Simulation summary

formula  space group  case  functional  remark  result
InAu<sub>2</sub>Sb  R-3m  -  r²SCAN  -  ratio of absorption cross-section to particle volume for a small sphere suspended in water at wavelengths of 400 to 700 nm 8.7 μm²/μm³; ratio of absorption cross-section to particle volume for a small sphere suspended in water at wavelengths of 700 to 1350 nm 1.6 μm²/μm³
P6<sub>3</sub>/mmc Ta<sub>4</sub>AlC<sub>3</sub>(0001) on top of Immm Sr<sub>2</sub>PdO<sub>3</sub>(001)  -  -  r2SCAN+rVV10  -  minimum distance across the interface d<sub>min</sub> 1.74 Å; interface dipole (ID) 1.92 eV
GaNiTeO<sub>6</sub>  P-31c  -  r2SCAN+U  -  modulus of rigidity (G) 76.5 GPa; elastic modulus (E) 197 GPa; ν 0.29; crystal density 6.09 g/cc; K 148 GPa; universal anisotropy index A^U 0.21
Zn<sub>2</sub>Mg<sub>2</sub>Ba<sub>2</sub>B<sub>3</sub>As<sub>4</sub>N<sub>3</sub>  P-1  point defect V<sub>N</sub> (q = 0)  r²SCAN  unsure  M<sub>tot</sub>(with vacancy) − M<sub>tot</sub>(pristine) 0.00 μ_B
AgSc<sub>6</sub>Te<sub>2</sub>  Pnma  -  r²SCAN  -  heat of formation -0.7 eV per atom
KGdCO<sub>3</sub>F<sub>2</sub>  Fddd  -  r²SCAN  -  highest lattice vibrational frequency 1528 1/cm; highest LO phonon frequency at Γ 1528 1/cm
Pd8Sn2Sb  Immm  -  r²SCAN  -  reflectivity for light of wavelength 450 nm 51 %; reflectivity for light of wavelength 550 nm 60 %; reflectivity for light of wavelength 633 nm 62 %; reflectivity for light of wavelength 650 nm 62 %
Re<sub>2</sub>K<sub>3</sub>NCl<sub>10</sub>  I4/mmm  -  r2SCAN+rVV10  -  crystal density 3.45 g/cc